Calculated properties

hexagonal BiCs₆NaTe [P6̄] / PBE / conventional cell volume: 568.2 Å³ / number of atoms in the cell: 9 / volume per atom: 63.13 Å³
tetragonal ScSnTe [P4/nmm] / r²SCAN / cell volume V (6 atoms): 151.7 Å³ / volume per atom: 25.28 Å³
tetragonal BiLa₂O₂PPd₂ [P4mm] / r2SCAN+D3(BJ)-ATM / volume of the unit cell: 156.2 Å³ / number of formula units Z: 1
orthorhombic AgBi₂O₆Sr [Cmmm] / r²SCAN / unit-cell volume: 313.6 Å³ / number of atoms in the cell: 20
orthorhombic CHfN₂V₃ [Imm2] / PET-OMAD-S (machine-learned potential) / volume of the unit cell (Z = 2): 146.8 Å³ / volume per atom: 10.49 Å³
tetragonal Ga₂S₂Te [I4₁md] / HSE06 / unit cell volume: 522.7 Å³ / number of formula units Z: 4
cubic AuCu₄Sn [F4̄3m] / r²SCAN / cell volume: 338.9 Å³ / number of atoms in the cell: 24 / volume per atom: 14.12 Å³
rhombohedral BBe₂F₂NaO₃ [R32] / r²SCAN (remark: doubtful: it relaxed to a cell whose proportions differ from the given one's by over 8%) / conventional cell volume (hexagonal axes, Z = 3): 265.8 Å³ / volume per atom: 9.845 Å³
hexagonal AsBeNa [P6₃/mmc] / PBEsol / unit cell volume (Z = 2): 109.3 Å³
orthorhombic BrCdCl [Pnma] / r2SCAN+rVV10 / cell volume (Z = 4): 316.7 Å³
trigonal GeSSe [P3m1] / rev-vdW-DF2 / cell volume (Z = 1): 64.10 Å³
WMoS3Se [P3m1] / GFN1-xTB (tight binding) (remark: doubtful: it relaxed to a cell whose proportions differ from the given one's by over 8%) / conventional cell volume (6 atoms): 106.3 Å³